First-principles data

Crystal; Space group; System; Theory; Defect formation energy [eV]
monoclinic In2Ga3Al3P8; Pm, No. 6; Ga_{In}⁰ (site 1 of 2), 32-atom cell, μ_i = μ_i(pure element); DFT (r2SCAN); -0.33
Cs2Ag2ZrS3Se; P1; neutral Ag vacancy (site 1 of 2), 36-atom cell, from the pure elements; DFT-PBEsol; 1.44